When In3Te2 (space group R-3m, #166) is calculated with DFT-r2SCAN, the root mean square Fermi velocity is 4.81 10⁵ m/s, the ω_p (E ∥ a) is 2.56 eV, the unscreened plasma frequency along b is 2.56 eV and the ω_p (E ∥ c) is 0.70 eV.